GaAl2P3 (P3m1) | PBE | unit cell volume (6 atoms) 125.2 Å³ | volume per atom 20.86 Å³
NaCdSbS3 (C2/c) | r2SCAN+rVV10 | unit cell volume 1092 Å³ | number of atoms in the cell 48 | volume per atom 22.76 Å³
ScHfCu$_{4}$ (P4/mmm) | HSE06 | unit cell volume (Z = 1) 91.28 Å³
Y$_{2}$O$_{2}$Se (yttrium oxyselenide) (I4/mmm) | PBEsol | unit cell volume (Z = 2) 171.6 Å³
Cd$_{3}$HgTe$_{4}$ (P3m1) | PBEsol | unit cell volume 274.1 Å³ | number of atoms in the cell 8
Al$_{3}$Ga$_{5}$N$_{8}$ (Pmm2) | LDA | unit cell volume 192.0 Å³ | number of atoms in the cell 16 | volume per atom 12.00 Å³
SbAsO3 (P21/c) | r2SCAN | unit cell volume (Z = 4) 336.6 Å³
YTi$_{2}$Co$_{3}$ (P4/mmm) | MACE-MPA-0 (machine-learned potential) | unit cell volume 89.84 Å³ | number of atoms in the cell 6
BaCu$_{2}$TiS$_{4}$ (I222) | PBEsol | unit cell volume 348.0 Å³ | number of formula units Z 2
Ti5Ga2Te2 (Cmce) | r2SCAN | unit cell volume 658.8 Å³ | number of formula units Z 4
Fe$_{4}$CoGa$_{2}$ (R$\bar{3}$m) | r2SCAN | unit cell volume (hexagonal axes, 21 atoms) 254.5 Å³
Cs$_{3}$AgH$_{4}$ (Imm2) | PET-OMat-S (machine-learned potential) | unit cell volume (Z = 2) 425.1 Å³